Calculated properties

According to r2SCAN, CaY3Rh8 (R3m) has a unit cell volume (hexagonal axes, 36 atoms) of 632.2 Å³. According to HSE06, BaSr2TiSn2O9 (P3m1) has a conventional cell volume (Z = 1) of 195.7 Å³. According to TM, In6Al2O (Fm-3m) has a cell volume (Z = 4) of 778.7 Å³. According to PBEsol, CaMg2AsSb (P3m1) has a cell volume V (Z = 1) of 126.8 Å³ and a volume per atom of 25.37 Å³. According to r2SCAN, Y6InBiCO (F-43m) has a conventional cell volume of 910.1 Å³ and a number of formula units Z of 4. At the optB88-vdW level, RuNiAl2 (Fm-3m) shows a volume of the unit cell (16 atoms) of 205.5 Å³. At the rev-vdW-DF2 level, HgTe (mercuric telluride) (P-3m1) shows a volume of the unit cell (4 atoms) of 137.4 Å³. According to PET-MAD-S 1.6 (machine-learned potential), In2GaAl3Sb6 (C222) has a unit cell volume of 747.1 Å³, a number of formula units Z of 2 and a volume per atom of 31.13 Å³. According to r2SCAN+SOC, LaPt2PdSi2 (P-3m1) has a volume of the unit cell of 108.2 Å³ and a number of atoms in the cell of 6. According to rigid-ion Morse (force field), TiGeSi2O8 (Imm2) has a unit cell volume of 219.8 Å³, a number of atoms in the cell of 24 and a volume per atom of 9.157 Å³. According to PBEsol, Pb3HgTe4 (P4/mmm) has a volume of the conventional unit cell (Z = 1) of 255.4 Å³. At the r2SCAN level, Mg3Zn3Ga2 (Cmcm) shows a cell volume V of 570.3 Å³ and a number of atoms in the cell of 32. At the HSE06 level, Zr3IrRh2Zn3 (P-62m) shows a unit cell volume of 150.5 Å³ and a number of atoms in the cell of 9. According to PET-OMat-S (machine-learned potential), Mg5Pt3 (Cmmm) has a unit-cell volume of 270.2 Å³ and a number of atoms in the cell of 16. At the r2SCAN+rVV10 level, KEuGeSe4 (P2_1/m) shows a unit cell volume (Z = 2) of 393.7 Å³ and a volume per atom of 28.12 Å³. According to PET-OMat-S (machine-learned potential), CaCd2P2 (P-3m1) has a cell volume V (5 atoms) of 113.9 Å³.